Computed values

monoclinic Ba2PaAs3 (space group #12) was studied in an optimally tuned hybrid (PBE-based), where its tuned short-range exact-exchange mixing parameter equals 21.5 % and its position variance ⟨r²⟩ − ⟨r⟩² of the tuning Wannier function equals 4.08 Å².